orthorhombic Mo2Ti (Cmmm) by r2SCAN => unit cell volume (Z = 4) 187.7 Å³, volume per atom 15.64 Å³
trigonal BiO6PtTl (P312) by TM => unit cell volume 119.8 Å³, number of atoms in the cell 9, volume per atom 13.31 Å³